With r2SCAN meta-GGA, we obtain for Cu3Ni4Si (space group No. 139) a bulk modulus B_0 of 204 GPa.
With r2SCAN meta-GGA, we obtain for RuCuO3F (space group No. 2) an electron effective mass m* of 1.40 m0.
With r2SCAN meta-GGA, we obtain for LiKSb2S4 (space group No. 63) a distance to the convex hull of 71 meV/atom, a cohesive energy per atom of 3.17 eV atom⁻¹, a ρ of 3.68 g cm⁻³ and a DFT+SOC formation energy of -0.750 eV atom⁻¹.
Calculations on the nitrogen self-interstitial in aluminium nitride (space group No. 216) with HSE06 hybrid DFT yield a (2+/+) double donor level above the valence band of 0.52 eV, a (2+/+) double donor level below the conduction band of 4.04 eV, a (+/0) donor level above the valence band of 2.31 eV, a (+/0) donor level below the conduction band of 2.25 eV, a (0/−) acceptor level above the valence band of 3.07 eV and a (0/−) acceptor level below the conduction band of 1.49 eV.